Calculated properties

Be₂MgAs₂ (P3̄m1, trigonal) was studied in DFT-r2SCAN, where its bulk-to-shear modulus ratio equals 1.56, its P-wave velocity V_P equals 6.15 km/s, its transverse acoustic velocity equals 3.61 km/s, its mean sound velocity v_m equals 4.01 km/s, its Debye temperature equals 475 K and its minimum lattice thermal conductivity κ_min equals 1.2 W/(m K).
Au₂CoSc₃ (P4/mmm, tetragonal) was studied in DFT-r2SCAN (remark: metallic, and in good metals electrons carry most of the heat), where its bulk-to-shear modulus ratio equals 2.42, its P-wave velocity V_P equals 4.37 km/s, its transverse acoustic velocity equals 2.26 km/s, its mean sound velocity v_m equals 2.53 km/s, its Debye temperature equals 286 K and its minimum lattice thermal conductivity κ_min equals 0.72 W/(m K).
Within DFT-r2SCAN, GaLiCl₃ (Pnma, orthorhombic) is found to have a bulk-to-shear modulus ratio of 1.93, a P-wave velocity V_P of 3.61 km/s, a transverse acoustic velocity of 2.00 km/s, a mean sound velocity v_m of 2.23 km/s, a Debye temperature of 235 K and a minimum lattice thermal conductivity κ_min of 0.53 W/(m K).
AlGa₅Ti₄ (P4/m, tetragonal) was studied in DFT-r2SCAN (remark: metallic, and in good metals electrons carry most of the heat), where its bulk-to-shear modulus ratio equals 1.47, its P-wave velocity V_P equals 6.12 km/s, its transverse acoustic velocity equals 3.66 km/s, its mean sound velocity v_m equals 4.05 km/s, its Debye temperature equals 484 K and its minimum lattice thermal conductivity κ_min equals 1.2 W/(m K).